DFT results

| Formula | Symmetry | Case | Theory | Result |
|---|---|---|---|---|
| Ca5Si3 | I4/mcm | - | DFT (r2SCAN) | temperature derivative of thermal pressure in the a direction at room temperature 1.9 MPa/K; temperature derivative of thermal pressure in the b direction at room temperature 1.9 MPa/K; thermal pressure coefficient along the c axis at room temperature 1.6 MPa/K |
| orthorhombic Zn₁₃Cd₃O₁₆ | Pmm2 | temperature: 300 | DFT (r2SCAN) | highest principal lattice thermal conductivity (LTC) at room temperature from an r2SCAN phonon BTE calculation 12.70 W m-1 K-1; isotope-pure κph at room temperature, averaged over directions (BTE, r2SCAN) 9.30 W m-1 K-1; Γ_4ph/Γ_total of heat-carrying phonons at room temperature (r2SCAN, BTE) 12.1 %; r2SCAN BTE mean free path Λ50 at 50% thermal conductivity accumulation at room temperature 20.1 nm; lattice thermal conductivity along the a axis at room temperature from the Boltzmann transport equation with r2SCAN 9.01 W m-1 K-1; BTE-calculated b-direction phonon thermal conductivity κph at room temperature in r2SCAN 12.70 W m-1 K-1 |
| tetragonal NbP(001)/orthorhombic PdSi(101) interface | - | - | r2SCAN+rVV10 | shortest nearest-neighbour distance across the interface 2.45 Å |
| hexagonal Al₃AgY₃Si₂ | P6̄2m | - | DFT (r2SCAN) | number of 3p electrons per silicon atom in filled states 3.0; EF-referenced center of mass of the occupied Si 3p partial DOS -3.08 eV |
| TiVO2 | R-3m | - | DFT (r2SCAN) | formation energy -2.45 eV atom⁻¹ |
| orthorhombic LaBa₃Se₄ | Cmmm | - | r2SCAN+rVV10 | ρλ along the worst axis 40.6 ×10⁻¹⁶ Ω m² |
| La2Pd2PBiO2 | P4mm | - | HSE12s | mean atomic volume 19.6 Å³/atom |
| orthorhombic ZnMgSe₂ | Pmn2₁ | - | PET-OMat-S+D3(BJ) (machine-learned potential) | lowest optical phonon frequency at Γ (imaginary shown as negative) 44.50 cm-1; directionally averaged lattice thermal conductivity κL at room temperature 4.593 W m-1 K-1; isotropic average of the lattice thermal conductivity tensor at room temperature in the absence of isotopic disorder 4.693 W m-1 K-1 |